Au2 Ca1 Ga5 [#71]; r²SCAN; average Bader volume per Ca atom 14.6 Å^3; average Bader volume per Au atom 25.7 Å^3; average Bader volume per Ga atom 17.4 Å^3
Ca2 Ga4 Mg1 Pt3 [#115]; r²SCAN; average Bader volume per Ca atom 13.8 Å^3; average Bader volume per Mg atom 6.4 Å^3; average Bader volume per Pt atom 28.6 Å^3; average Bader volume per Ga atom 18.1 Å^3
Ba10 S6 Sn5 Te14 [#6]; r²SCAN+rVV10; average Bader volume per Ba atom 29.2 Å^3; average Bader volume per Sn atom 22.5 Å^3; average Bader volume per Te atom 49.3 Å^3; average Bader volume per S atom 33.0 Å^3
Mg1 Sr2 Te3 [#62]; r²SCAN+rVV10; average Bader volume per Sr atom 21.1 Å^3; average Bader volume per Mg atom 7.0 Å^3; average Bader volume per Te atom 51.1 Å^3
Ca1 O1 Se1 Zn1 [#36]; r²SCAN; average Bader volume per Ca atom 13.3 Å^3; average Bader volume per Zn atom 12.7 Å^3; average Bader volume per O atom 15.9 Å^3; average Bader volume per Se atom 34.1 Å^3
Au1 Bi4 Pd5 [#79]; r²SCAN; average Bader volume per Pd atom 19.0 Å^3; average Bader volume per Au atom 20.1 Å^3; average Bader volume per Bi atom 23.6 Å^3
Ba1 Ca2 Ni1 Sr1 [#123]; r²SCAN; average Bader volume per Ba atom 38.0 Å^3; average Bader volume per Sr atom 52.2 Å^3; average Bader volume per Ca atom 27.7 Å^3; average Bader volume per Ni atom 55.0 Å^3
Fe1 Ni1 P4 [#10]; r²SCAN; average Bader volume per Fe atom 9.6 Å^3; average Bader volume per Ni atom 10.2 Å^3; average Bader volume per P atom 14.9 Å^3
SrEuCmNbO6 [P-1]; r²SCAN; average Bader volume per Sr atom 16.5 Å^3; average Bader volume per Eu atom 17.8 Å^3; mean Bader volume per curium atom 16.8 Å^3; average Bader volume per Nb atom 9.1 Å^3; average Bader volume per O atom 14.1 Å^3
Ca2UPuN4 [P2/m]; r²SCAN; average Bader volume per Ca atom 12.5 Å^3; average Bader volume per U atom 16.6 Å^3; average Bader volume per Pu atom 17.9 Å^3; average Bader volume per N atom 15.6 Å^3
BaMnO2 [Pnma]; r²SCAN+U; average Bader volume per Ba atom 24.8 Å^3; average Bader volume per Mn atom 13.1 Å^3; average Bader volume per O atom 15.4 Å^3
Rh2 Zr1 [#194]; r²SCAN; average Bader volume per Zr atom 12.2 Å^3; average Bader volume per Rh atom 18.0 Å^3
Ag2 Cl8 Cs1 Tc1 [#2]; r²SCAN+rVV10; average Bader volume per Cs atom 37.7 Å^3; average Bader volume per Ag atom 19.4 Å^3; average Bader volume per Tc atom 12.2 Å^3; average Bader volume per Cl atom 28.8 Å^3
Ca1 Cu1 Ga2 Pd4 [#166]; r²SCAN; average Bader volume per Ca atom 13.8 Å^3; average Bader volume per Pd atom 19.9 Å^3; average Bader volume per Cu atom 10.9 Å^3; average Bader volume per Ga atom 14.2 Å^3
quadruple perovskite YCu3Fe4O12 [#204]; r²SCAN+U; average Bader volume per Y atom 12.0 Å^3; average Bader volume per Cu atom 9.0 Å^3; average Bader volume per Fe atom 7.2 Å^3; average Bader volume per O atom 11.0 Å^3
CrAsS [Pca21]; r²SCAN; average Bader volume per Cr atom 10.8 Å^3; average Bader volume per As atom 21.1 Å^3; average Bader volume per S atom 20.7 Å^3
In1 Mn1 Na2 Se4 [#10]; r²SCAN; average Bader volume per Na atom 9.7 Å^3; average Bader volume per Mn atom 11.8 Å^3; average Bader volume per In atom 16.2 Å^3; average Bader volume per Se atom 33.8 Å^3
C4H5BrN2S [#29]; r²SCAN+rVV10; average Bader volume per C atom 9.7 Å^3; average Bader volume per H atom 4.6 Å^3; average Bader volume per N atom 13.7 Å^3; average Bader volume per S atom 34.0 Å^3; average Bader volume per Br atom 41.6 Å^3
Rb2MoSe3 [C2/m]; r²SCAN+rVV10; average Bader volume per Rb atom 29.7 Å^3; average Bader volume per Mo atom 17.9 Å^3; average Bader volume per Se atom 42.2 Å^3
C6H8MnN8O4 [Pnnm]; r²SCAN+rVV10; average Bader volume per Mn atom 10.4 Å^3; average Bader volume per C atom 7.9 Å^3; average Bader volume per O atom 16.5 Å^3; average Bader volume per N atom 14.8 Å^3; average Bader volume per H atom 4.5 Å^3
Nb3MoGa [Imma]; r²SCAN; average Bader volume per Nb atom 16.3 Å^3; average Bader volume per Mo atom 18.7 Å^3; average Bader volume per Ga atom 16.7 Å^3
Al1 Nb3 Ta2 [#65]; r²SCAN; average Bader volume per Ta atom 18.7 Å^3; average Bader volume per Nb atom 17.6 Å^3; average Bader volume per Al atom 15.7 Å^3
Cs2 Ho2 Pu1 Se6 [#12]; r²SCAN+rVV10; average Bader volume per Cs atom 38.3 Å^3; average Bader volume per Ho atom 16.1 Å^3; average Bader volume per Pu atom 19.9 Å^3; average Bader volume per Se atom 37.8 Å^3
Na7 O24 Si4 U5 [#2]; r²SCAN+U; average Bader volume per Na atom 9.2 Å^3; average Bader volume per U atom 15.4 Å^3; average Bader volume per Si atom 2.8 Å^3; average Bader volume per O atom 16.8 Å^3